## Sr2GaGeN in P2_1/m, No. 11
HSE06+SOC results
ratio of electrical conductivity to relaxation time at 300 K without doping: 0.00023 ×10¹⁸ per Ω m s
ratio of electrical conductivity to relaxation time at 600 K without doping: 0.081 ×10¹⁸ per Ω m s
ratio of electrical conductivity to relaxation time at 900 K without doping: 0.71 ×10¹⁸ per Ω m s

## KSb2 (potassium antimonide) in C2/m, No. 12
r²SCAN+SOC results
remark: The undoped crystal's own electrons and holes change the coefficient by 10 μV/K or more up to 10¹⁹ per cm³ at 600 K and up to 10²⁰ at 900 K, and the second set's often at heavier doping and lower temperature too. Those values, of which some even have their sign reversed, hang on the gap, and on giving electrons and holes the same relaxation time. r2SCAN usually makes a gap too narrow. HSE06 gives these bands a gap of 0.64 eV
undoped electrical conductivity normalised by relaxation time τ (third principal axis, 300 K): 0.00015 ×10¹⁸ per Ω m s
undoped electrical conductivity normalised by relaxation time τ (third principal axis, 600 K): 0.033 ×10¹⁸ per Ω m s
undoped electrical conductivity normalised by relaxation time τ (third principal axis, 900 K): 0.24 ×10¹⁸ per Ω m s

## TaS3 (tantalum sulfide) in P2_1/m, No. 11
r²SCAN+SOC results
remark: The undoped crystal's own electrons and holes change the coefficient by 10 μV/K or more up to 10¹⁹ per cm³ at 300 K, up to 10²⁰ at 600 K and up to 10²⁰ at 900 K, and the second set's often at heavier doping and lower temperature too. Those values, of which some even have their sign reversed, hang on the gap, and on giving electrons and holes the same relaxation time. r2SCAN usually makes a gap too narrow. HSE06 gives these bands a gap of 0.49 eV
ratio of electrical conductivity to relaxation time at 300 K without doping: 0.15 ×10¹⁸ per Ω m s
ratio of electrical conductivity to relaxation time at 600 K without doping: 1.7 ×10¹⁸ per Ω m s
ratio of electrical conductivity to relaxation time at 900 K without doping: 4.3 ×10¹⁸ per Ω m s

## intermetallic ScPtBi in F-43m, No. 216
r²SCAN+SOC results
remark: The undoped crystal's own electrons and holes change the coefficient by 10 μV/K or more up to 10¹⁹ per cm³ at 300 K, up to 10²⁰ at 600 K and up to 10²⁰ at 900 K, and the second set's often at heavier doping and lower temperature too. Those values, of which some even have their sign reversed, hang on the gap, and on giving electrons and holes the same relaxation time. HSE06 gives these bands no gap
ratio of electrical conductivity to relaxation time at 300 K without doping: 0.98 ×10¹⁸ per Ω m s
ratio of electrical conductivity to relaxation time at 600 K without doping: 2.7 ×10¹⁸ per Ω m s
ratio of electrical conductivity to relaxation time at 900 K without doping: 5.2 ×10¹⁸ per Ω m s